Computed values

With DFT (r2SCAN), we obtain for Cd2La3O14Sb3 (#166) an electron effective mass for density of states calculations of 0.38 m₀, an effective DOS N_c (T = 300 K) of 5.9e+18 cm⁻³, an E_CB2 − E_CB1 of 1.84 eV, a m_h* of 2.0 m₀, a density-of-states mass m_d* for holes of 3.7 m₀ and a 300 K effective density of valence-band states N_V of 1.8e+20 cm⁻³.

With r2SCAN+rVV10, we obtain for CeNa5S4 (#71) an electron effective mass for density of states calculations of 11 m₀, an effective DOS N_c (T = 300 K) of 9.2e+20 cm⁻³, a CB1–CB2 separation within the CBM spin channel of 0.00 eV, an energy distance to the bottom of the conduction band of opposite spin of 0.18 eV, a density-of-states mass m_d* for holes of 16 m₀ and a 300 K effective density of valence-band states N_V of 1.6e+21 cm⁻³.

Calculations on La3PO3 (C2/m) with DFT (r2SCAN) yield an electron effective mass for density of states calculations of 1.0 m₀, an effective DOS N_c (T = 300 K) of 2.6e+19 cm⁻³, an E_CB2 − E_CB1 of 0.04 eV, a m_h* of 0.61 m₀, a density-of-states mass m_d* for holes of 2.1 m₀ and a 300 K effective density of valence-band states N_V of 7.8e+19 cm⁻³.

With DFT (r2SCAN), we obtain for O8S2ScTl (#164) an electron effective mass for density of states calculations of 2.4 m₀, an effective DOS N_c (T = 300 K) of 9.5e+19 cm⁻³, an E_CB2 − E_CB1 of 0.25 eV, a m_h* of 4.1 m₀, a density-of-states mass m_d* for holes of 14 m₀ and a 300 K effective density of valence-band states N_V of 1.4e+21 cm⁻³.

With DFT (r2SCAN), we obtain for Ca2IrLi3O6 (#12) an electron effective mass for density of states calculations of 7.5 m₀, an effective DOS N_c (T = 300 K) of 5.2e+20 cm⁻³, a CB1–CB2 separation within the CBM spin channel of 0.02 eV, an energy distance to the bottom of the conduction band of opposite spin of 2.43 eV, a m_h* of 14 m₀ and a density-of-states mass m_d* for holes of 11 m₀.

With DFT (r2SCAN), we obtain for GdK3O7Si2 (#193) an electron effective mass for density of states calculations of 0.55 m₀, an effective DOS N_c (T = 300 K) of 1e+19 cm⁻³, a CB1–CB2 separation within the CBM spin channel of 0.29 eV, an energy distance to the bottom of the conduction band of opposite spin of 0.01 eV, a m_h* of 2.7 m₀ and a density-of-states mass m_d* for holes of 2.3 m₀.

Calculations on FOSb (#11) with r2SCAN+rVV10 yield an electron effective mass for density of states calculations of 4.7 m₀, an effective DOS N_c (T = 300 K) of 2.6e+20 cm⁻³, an E_CB2 − E_CB1 of 0.00 eV, a m_h* of 0.93 m₀, a density-of-states mass m_d* for holes of 1.3 m₀ and a 300 K effective density of valence-band states N_V of 3.6e+19 cm⁻³.

Calculations on Cm2(CN2)NCl (Cmmm) with DFT (r2SCAN) yield an electron effective mass for density of states calculations of 1.1 m₀, an effective DOS N_c (T = 300 K) of 2.9e+19 cm⁻³, a CB1–CB2 separation within the CBM spin channel of 0.38 eV, a m_h* of 1.9 m₀, a density-of-states mass m_d* for holes of 3.1 m₀ and a 300 K effective density of valence-band states N_V of 1.4e+20 cm⁻³.

Calculations on ClNa3O4W (#129) with DFT (r2SCAN) yield an electron effective mass for density of states calculations of 0.71 m₀, an effective DOS N_c (T = 300 K) of 1.5e+19 cm⁻³, an E_CB2 − E_CB1 of 0.22 eV, a m_h* of 17 m₀, a density-of-states mass m_d* for holes of 27 m₀ and a 300 K effective density of valence-band states N_V of 3.5e+21 cm⁻³.

With r2SCAN+rVV10, we obtain for Cl6CuInK (#5) an electron effective mass for density of states calculations of 5.3 m₀, an effective DOS N_c (T = 300 K) of 3e+20 cm⁻³, a CB1–CB2 separation within the CBM spin channel of 2.66 eV, an energy distance to the bottom of the conduction band of opposite spin of 2.48 eV, a m_h* of 10 m₀ and a density-of-states mass m_d* for holes of 7.3 m₀.

Calculations on C7H6O2S5 (#4) with r2SCAN+rVV10 yield an electron effective mass for density of states calculations of 11 m₀, an effective DOS N_c (T = 300 K) of 9.4e+20 cm⁻³, an E_CB2 − E_CB1 of 0.00 eV, a m_h* of 8.5 m₀, a density-of-states mass m_d* for holes of 11 m₀ and a 300 K effective density of valence-band states N_V of 9.7e+20 cm⁻³.

With r2SCAN+rVV10, we obtain for K2Pu2S6Sn (#12) an electron effective mass for density of states calculations of 0.73 m₀, an effective DOS N_c (T = 300 K) of 1.6e+19 cm⁻³, a CB1–CB2 separation within the CBM spin channel of 0.59 eV, an energy distance to the bottom of the conduction band of opposite spin of 0.27 eV, a m_h* of 3.6 m₀ and a density-of-states mass m_d* for holes of 3.8 m₀.